Task: estimate the harmonic phonons in HSE06 (with PBEsol+U's Born charges) result for As1 Li1 Mn1 in P4/nmm, no. 129.
Answer: ω_upper/ω_lower of the lowest phonon gap (HSE06, 1 if none) 1.21, zero-point vibrational energy calculated with HSE06 33.2 meV per atom, phonon entropy at 298 K calculated with the HSE06 hybrid functional 96.6 J/(mol K) and CV (298 K, harmonic, HSE06) 69.6 J/(mol K)

Q: What does harmonic phonons in HSE06 (as a correction to r2SCAN's) give for RbCuS in P63/mmc (element: Cu)?
A: The ω_upper/ω_lower of the lowest phonon gap (HSE06, 1 if none) is 1.14, the zero-point vibrational energy calculated with HSE06 is 25.7 meV per atom, the phonon entropy at 298 K calculated with the HSE06 hybrid functional is 118.2 J/(mol K), the CV (298 K, harmonic, HSE06) is 71.4 J/(mol K), the HSE06 Cu-projected mean phonon frequency is 121 1/cm and the HSE06 mean force constant of Cu is 64 N/m.

Task: estimate the harmonic phonons in HSE06 (as a correction to r2SCAN's) result for P1 Pt1 Si1 in P2₁/c, no. 14 (element: Pt).
Answer: ω_upper/ω_lower of the lowest phonon gap (HSE06, 1 if none) 1.27, zero-point vibrational energy calculated with HSE06 52.1 meV per atom, phonon entropy at 298 K calculated with the HSE06 hybrid functional 68.4 J/(mol K), CV (298 K, harmonic, HSE06) 63.0 J/(mol K), HSE06 Pt-projected mean phonon frequency 147 1/cm and HSE06 mean force constant of Pt 296 N/m

Q: What does harmonic phonons in HSE06 (as a correction to r2SCAN's) give for Cu4 S4 Ti1 in I4̄2m, no. 121 (element: Cu)?
A: The ω_upper/ω_lower of the lowest phonon gap (HSE06, 1 if none) is 1.14, the zero-point vibrational energy calculated with HSE06 is 38.2 meV per atom, the phonon entropy at 298 K calculated with the HSE06 hybrid functional is 279.0 J/(mol K), the CV (298 K, harmonic, HSE06) is 203.4 J/(mol K), the HSE06 Cu-projected mean phonon frequency is 117 1/cm and the HSE06 mean force constant of Cu is 63 N/m.

Q: What does harmonic phonons in HSE06 (as a correction to r2SCAN's) give for O4 Pb1 Zr1 in P2/c, no. 13 (element: Zr)?
A: The ω_upper/ω_lower of the lowest phonon gap (HSE06, 1 if none) is 1, the zero-point vibrational energy calculated with HSE06 is 62.6 meV per atom, the phonon entropy at 298 K calculated with the HSE06 hybrid functional is 122.4 J/(mol K), the CV (298 K, harmonic, HSE06) is 117.6 J/(mol K), the HSE06 Zr-projected mean phonon frequency is 217 1/cm and the HSE06 mean force constant of Zr is 320 N/m.

Q: What does harmonic phonons in HSE06 (as a correction to r2SCAN's) give for Li2O2 in C2/m (element: Li)?
A: The ω_upper/ω_lower of the lowest phonon gap (HSE06, 1 if none) is 1.34, the zero-point vibrational energy calculated with HSE06 is 77.0 meV per atom, the phonon entropy at 298 K calculated with the HSE06 hybrid functional is 59.2 J/(mol K), the CV (298 K, harmonic, HSE06) is 72.0 J/(mol K), the HSE06 Li-projected mean phonon frequency is 425 1/cm and the HSE06 mean force constant of Li is 80 N/m.
In the lab, Li2O2 (hexagonal, P63/mmc) shows a standard entropy of 58.2 J/(mol K) (298 K) and a heat capacity of 16.9 cal/(mol K) (298 K).

Task: estimate the harmonic phonons in HSE06 (as a correction to r2SCAN's) result for perovskite SrGeO₃ (element: Sr).
Answer: ω_upper/ω_lower of the lowest phonon gap (HSE06, 1 if none) 1.17, zero-point vibrational energy calculated with HSE06 62.1 meV per atom, phonon entropy at 298 K calculated with the HSE06 hybrid functional 100.0 J/(mol K), CV (298 K, harmonic, HSE06) 98.5 J/(mol K), HSE06 Sr-projected mean phonon frequency 152 1/cm and HSE06 mean force constant of Sr 135 N/m

Q: What does harmonic phonons in HSE06 (as a correction to r2SCAN's) give for Ca3 O6 W1 in R3̄, no. 148 (element: O)?
A: The ω_upper/ω_lower of the lowest phonon gap (HSE06, 1 if none) is 1.05, the zero-point vibrational energy calculated with HSE06 is 64.6 meV per atom, the phonon entropy at 298 K calculated with the HSE06 hybrid functional is 192 J/(mol K), the CV (298 K, harmonic, HSE06) is 194 J/(mol K), the phonon band centre ωav of O at the HSE06 level is 430 1/cm and the HSE06 mean force constant of O is 205 N/m.